DFT results

Calculations on NiAs-type vanadium(II) sulfide with DFT (r2SCAN) yield a volume of the unit cell of 53.02 Å³, a number of formula units Z of 2 and a volume per atom of 13.25 Å³.

Calculations on AlN (aluminium nitride) with rSCAN yield a volume of the unit cell of 41.62 Å³ and a number of atoms in the cell of 4.

Calculations on Hf3ZrTi2Ag6 (Cmm2) with DFT-PBEsol yield a volume of the unit cell of 435.3 Å³ and a number of formula units Z of 2.

Calculations on Ca3Sc3Sn2TaO14 (P321) with DFT-PBEsol yield a volume of the unit cell of 318.3 Å³ and a number of formula units Z of 1.

With MACE-MPA-0 (machine-learned potential), we obtain for GeSiN2O (Cm, #8) a volume of the unit cell of 262.6 Å³, a number of atoms in the cell of 20 and a volume per atom of 13.13 Å³.

Calculations on WTiSe4 (P-6m2, #187) with rev-vdW-DF2 yield a volume of the unit cell of 127.3 Å³ and a number of formula units Z of 1.

Calculations on Ag2HfZn3 (P4/mmm) with DFT-PBEsol yield a volume of the unit cell of 95.30 Å³, a number of atoms in the cell of 6 and a volume per atom of 15.88 Å³.

With r2SCAN+U+rVV10, we obtain for PbTi2Si2O(PO4)6 (R-3, #148) a volume of the unit cell (hexagonal axes) of 1535 Å³ and a number of atoms in the cell of 108.

With TM, we obtain for Sc4BS3 (Cmmm, #65) a volume of the unit cell of 271.7 Å³ and a number of atoms in the cell of 16.

Calculations on AgBiSeBr2 (Cmcm, #63) with r2SCAN+D4 yield a volume of the unit cell (Z = 4) of 546.2 Å³.

Calculations on half-Heusler LiCdP with DFT-PBE yield a volume of the unit cell of 229.7 Å³ and a number of atoms in the cell of 12.

With DFT-PBEsol, we obtain for Heusler ZrNi2In a volume of the unit cell of 242.0 Å³ and a number of atoms in the cell of 16.

With r2SCAN+rVV10, we obtain for Li4HgCdSn2S8 (P-42m, #111) a volume of the unit cell of 357.8 Å³ and a number of formula units Z of 1.

With r2SCAN+U, we obtain for ZrTi7V16O32 (I-42m) a volume of the unit cell (112 atoms) of 1251 Å³.

Calculations on HfTi2IrSi4 (Pm) with DFT-PBE yield a volume of the unit cell of 121.4 Å³, a number of formula units Z of 1 and a volume per atom of 15.18 Å³.

With DFT-PBE, we obtain for FeMn2PtNi4 (P4mm) a volume of the unit cell of 99.30 Å³ and a number of atoms in the cell of 8.

With rev-vdW-DF2, we obtain for MgGeTi2O6 (R3, #146) a volume of the unit cell (hexagonal axes) of 331.8 Å³ and a number of atoms in the cell of 30.

Calculations on ScNaSSe (R3m) with DFT (LDA) yield a volume of the unit cell (hexagonal axes) of 271.7 Å³ and a number of atoms in the cell of 12.

With DFT (r2SCAN), we obtain for Li2WF6 (P312) a volume of the unit cell (Z = 1) of 97.29 Å³ and a volume per atom of 10.81 Å³.

Calculations on Sr4V2O4(Se2O5)(SeO3)4 (Fdd2, #43) with RPBE (remark: it relaxed far from the starting structure) yield a volume of the unit cell (Z = 8) of 4636 Å³.

Calculations on HgZnSe2 (Pm, #6) with Stillinger-Weber (force field) yield a volume of the unit cell of 101.3 Å³ and a number of formula units Z of 1.

With rMS-RPBEl, we obtain for YPt2Si (P63/mmc) a volume of the unit cell (Z = 2) of 144.6 Å³.

With PET-OMat-S (machine-learned potential), we obtain for PdZn2Al (P63/mmc) a volume of the unit cell (Z = 2) of 126.4 Å³.

With hybrid DFT (HSE06), we obtain for Sr2CoAuP2 (P-6m2, #187) (remark: doubtful) a volume of the unit cell of 135.1 Å³ and a number of atoms in the cell of 6.